HSE06 predicts that an Al_Zn center (site 1 of 4) in MgZnSe2 in Cm (1 in every 8 substituted) (remark: doubtful) has a ΔE_sub of 1.36 eV.
PET-MAD-S 1.6 (machine-learned potential) predicts that a Mg_Sb center in rhombohedral antimony (1 in every 32 substituted) has a ΔE_sub of -0.21 eV.
PBEsol predicts that a Mg_Sc center in NaScP2S6 in Fdd2 (1 in every 4 substituted) has a ΔE_sub of 3.12 eV.
SevenNet-l3i5 (machine-learned potential) predicts that a Ti_Ga center (site 1 of 2) in SrGa4O7 in C2/c (1 in every 8 substituted) has a ΔE_sub of -2.22 eV.
rVV10 predicts that a Se_S center (next to 1 Cr and 2 Sb) in Sb2CrS6 in P-1 (1 in every 24 substituted) has a ΔE_sub of 0.34 eV.
PET-OMat-S (machine-learned potential) predicts that a Li_Cu center in Ti5CuSb2 in C2/c (1 in every 4 substituted) has a ΔE_sub of 1.07 eV.
LDA gives a Sb_Se center in BSeS in P-1 (1 in every 12 substituted) (remark: doubtful: it includes the strain energy of another functional's geometry) a ΔE_sub of 1.31 eV.
MACE-MPA-0 (machine-learned potential) predicts that a Te_Sb center (site 3 of 3) in Ga7As2Sb5 in I-4m2 (1 in every 10 substituted) has a ΔE_sub of -0.20 eV.